First-principles data

CaRh3Sn6 (Cmcm); DFT (r2SCAN); states at Fermi level with spin-orbit coupling: 0.33 per eV per atom
Sc4Zr2Bi2ON (I4/mmm); DFT (LDA); density of states within about 0.2 eV of the Fermi level: 0.848 states/eV per atom
Mg3Si2O5(OH)4 (P63cm); r2SCAN+rVV10; shear modulus: 35.4 GPa; Young's modulus: 92.4 GPa; Poisson ratio: 0.30; density: 2.62 g/cm³; hydrostatic bulk modulus: 67.2 GPa; universal anisotropy index: 6.8; vs observed: density = 2560 kg/m³ (antigorite); Mg3Si2O5(OH)4 (chrysotile): Young's modulus = 162 GPa (natural asbestos fibre)
rhombohedral Fe<sub>3</sub>GaAl (R-3m); PBEsol+DMFT; calculated band gap: 0.00 eV
trigonal KInGa<sub>2</sub>Cl<sub>8</sub> (P-3m1); r2SCAN+SOC; valence spin splitting: 0.00 meV; valence spin splitting coefficient α: 0.00 eV Å; conduction spin splitting: 0.00 meV; conduction spin splitting coefficient α: 0.00 eV Å
orthorhombic Sc<sub>2</sub>SiP (Cmcm); DFT (r2SCAN); states at the Fermi level: 0.31 per eV per atom
triclinic SrRh<sub>2</sub>(P<sub>2</sub>O<sub>7</sub>)<sub>2</sub> (P-1); DFT (r2SCAN); mean phonon frequency (Sr): 112 cm-1; mean phonon frequency (Rh): 258 cm-1; mean phonon frequency (P): 636 cm-1; mean phonon frequency (O): 535 cm-1
scheelite-type scandium vanadate (I4<sub>1</sub>/a), vanadium-on-scandium antisite; hybrid DFT (HSE06) (remark: further charges may be stable); transition level above valence band (+2/+1): 0.93 eV; transition level below conduction band (+2/+1): 3.04 eV; transition level above valence band (+1/0): 1.77 eV; transition level below conduction band (+1/0): 2.20 eV; transition level above valence band (0/-1): 3.52 eV; transition level below conduction band (0/-1): 0.46 eV
orthorhombic SmAsS (Pnma), (100) surface, S termination above Sm; DFT (r2SCAN); tensile surface stress averaged over directions: 2.5 N/m
monoclinic Cu<sub>2</sub>ZnIn<sub>2</sub>S<sub>5</sub> (Cm), indium-on-zinc antisite, in the growth regime where the defect forms most readily; r2SCAN with HSE06 band edges; formation energy with Fermi level at valence band top (charge +1): -0.49 eV; formation energy with Fermi level at valence band top (charge 0): 0.65 eV; formation energy with Fermi level at valence band top (charge -1): 2.58 eV
tetragonal CdIn<sub>2</sub>SiN<sub>4</sub> (I-42m); DFT (r2SCAN); electron effective mass: 0.15 electron masses
trigonal YSc<sub>2</sub>N<sub>3</sub> (P-3m1), zirconium atom occupying a scandium lattice site; hybrid DFT (HSE06); transition level above valence band (+1/0): 0.91 eV; transition level below conduction band (+1/0): 0.00 eV
orthorhombic NiPtO<sub>4</sub> (Cmmm), at 600 kelvin; r2SCAN+U; median speed (heat carriers along the worst direction): 1.9 km/s; median lifetime (heat carriers along the worst direction): 12 ps
tetragonal K<sub>2</sub>MoF<sub>5</sub> (P4/mmm); G0W0+BSE (remark: not the ground state); binding energy of the lowest direct exciton: 4.337 eV
TaSi2 on Ge(001); r2SCAN with HSE06 band edges; electron barrier: 0.54 eV; hole barrier: 0.11 eV
Ga2Al4O9 (C2/m); r2SCANh; calculated band gap: 5.42 eV
tetragonal Ca<sub>2</sub>BeSi<sub>2</sub>O<sub>7</sub> (P-42<sub>1</sub>m); hybrid DFT (HSE06); calculated band gap: 6.89 eV
beta-copper gallium oxide, (100) surface; DFT (r2SCAN); work function: 4.82 eV
trigonal Sc<sub>3</sub>N<sub>2</sub>S (P-3m1); DFT (r2SCAN); quadrupole coupling size (S): 5.21 MHz; highest NQR line (S): 2.60 MHz
tetragonal CoNiCu<sub>4</sub> (P4/mmm); DFT (PBEsol); density of states within about 0.4 eV of the Fermi level: 0.839 states/eV per atom; spin polarisation near the Fermi level: -31.51 %; highest zone-centre vibration of the computed cell: 280.4 cm⁻¹; largest spin moment on one atom: 1.624 μB
tetragonal ordered In<sub>0.5</sub>Ga<sub>0.5</sub>N (I-42d), ruthenium atom occupying a gallium lattice site; a hydrogen-like model (on r2SCAN's band mass) (remark: a hydrogen-like estimate); defect's donor level by HSE06, below the conduction-band bottom: 0.01 eV
trigonal ordered ZnSe<sub>0.5</sub>S<sub>0.5</sub> (P3m1), nitrogen atom occupying a sulfur lattice site, in the growth regime where the defect forms most readily; r2SCAN with HSE06 band edges; formation energy with Fermi level in mid gap: 1.54 eV
trigonal BaMnWO<sub>6</sub> (P312); MACE-MPA-0 (machine-learned potential) (remark: without LO-TO splitting); highest zone-center phonon: 738 cm⁻¹
Sr2MnNbO6 (I4/mmm); r2SCAN+U; energy above hull: 8 meV/atom; density: 5.53 g/cm³
rhombohedral Lu<sub>6</sub>WO<sub>12</sub> (R-3); DFT (r2SCAN); field gradient Vzz (Lu): -30.0 ×10²¹ V/m²; field gradient's asymmetry (Lu): 0.36; quadrupole coupling size (Lu): 2531 MHz; highest NQR line (Lu): 535 MHz; field gradient Vzz (W): 15.0 ×10²¹ V/m²; field gradient's asymmetry (W): 0.00
tetragonal Mn<sub>2</sub>Fe<sub>4</sub>Al<sub>2</sub>C (P4/mmm); DFT (r2SCAN); electrons per atom (filled shells, Mn 3d): 5.7; band centre from the Fermi level (filled shells, Mn 3d): -2.88 eV; electrons per atom (filled shells, Fe 3d): 6.7; band centre from the Fermi level (filled shells, Fe 3d): -2.82 eV; electrons per atom (filled shells, Al 3p): 2.6; band centre from the Fermi level (filled shells, Al 3p): -3.78 eV
V<sub>2</sub>CAs MAX phase; hybrid DFT (HSE06); volume: 11.5 Å³ per atom
film of ErMg (100) on cubic GeTe (100); r2SCAN+rVV10 with HSE06 band edges (remark: this method failed a lab check: a barrier's change between two metals on one substrate; 4f levels left out); electron barrier: 0.38 eV; hole barrier: -0.09 eV
B2 IrAl (Pm-3m), +0.75% biaxial strain in the (110) plane; DFT (PBEsol); lowest optical phonon at the zone centre (negative if imaginary): 275.0 cm⁻¹
orthorhombic CaMgAl (Imma); DFT (r2SCAN); formation energy: -0.21 eV per atom
monoclinic Ge<sub>4</sub>Si<sub>3</sub> (Cm), carbon atom occupying a germanium lattice site (site 6 of 8), 1 of 24 replaced; DFT (PBEsol); substitution energy: 1.74 eV
orthorhombic ZrCrB<sub>2</sub> (Amm2); DFT (r2SCAN); permittivity at 633 nm (ε1): 5.5; permittivity at 633 nm (ε2): 27